Computed values

Crystal, Space group, Theory, Result
stannite Cu2BeSnS4, -, r2SCAN meta-GGA, slope of the VB edge energy vs. temperature at T = 300 K in a fixed cell -0.03 meV/K; zero-point renormalization of the valence band maximum at fixed lattice parameters 13 meV; fixed-lattice ΔE_VBM(300 K) 2 meV
In7AlSb8, F-43m, r2SCAN meta-GGA, slope of the CB edge energy vs. temperature at T = 300 K in a fixed cell -0.04 meV/K; zero-point renormalization of the conduction band minimum at fixed lattice parameters -5 meV; conduction band edge shift at 300 K (fixed lattice) -15 meV
SrTaSbO6, P-31c, r2SCAN meta-GGA, slope of the VB edge energy vs. temperature at T = 300 K in a fixed cell 0.61 meV/K; zero-point renormalization of the valence band maximum at fixed lattice parameters 357 meV; fixed-lattice ΔE_VBM(300 K) 471 meV
tetragonal Ca2 Ga2 H2 O8 Si1, "I-42m, tetragonal", r2SCAN meta-GGA, slope of the VB edge energy vs. temperature at T = 300 K in a fixed cell 1.05 meV/K; zero-point renormalization of the valence band maximum at fixed lattice parameters 631 meV; fixed-lattice ΔE_VBM(300 K) 804 meV
cubic Cu2O (copper(I) oxide), "Pn-3m, cubic", r2SCAN meta-GGA, slope of the CB edge energy vs. temperature at T = 300 K in a fixed cell -0.57 meV/K; zero-point renormalization of the conduction band minimum at fixed lattice parameters -51 meV; conduction band edge shift at 300 K (fixed lattice) -193 meV
kyawthuite (bismuth antimonate), "C2/c, monoclinic", r2SCAN meta-GGA, slope of the CB edge energy vs. temperature at T = 300 K in a fixed cell -0.29 meV/K; zero-point renormalization of the conduction band minimum at fixed lattice parameters -186 meV; conduction band edge shift at 300 K (fixed lattice) -234 meV
scheelite-type yttrium orthovanadate, -, r2SCAN meta-GGA, slope of the CB edge energy vs. temperature at T = 300 K in a fixed cell -0.39 meV/K; zero-point renormalization of the conduction band minimum at fixed lattice parameters -337 meV; conduction band edge shift at 300 K (fixed lattice) -392 meV